According to HISS, Ge₂Pb₅C (Pmm2, #25) (remark: doubtful: it relaxed to a cell whose proportions differ from the given one's by over 8%) has a computed VBM–CBM gap of 0.00 eV.
At the DFT-HSE06 level, C₁₀H₂₈Cl₂N₂O₂S₂ (P1̄, #2) shows a computed VBM–CBM gap of 6.12 eV.